Compound & Symmetry & Method & Result \\
\hline
hexagonal GdPdCd & P-62m & PBEsol & cell volume V (9 atoms) 191.6 Å³ \\
Y6SbTe3Se2 & C2/m & r2SCAN+rVV10 & cell volume V 655.0 Å³; number of atoms in the cell 24 \\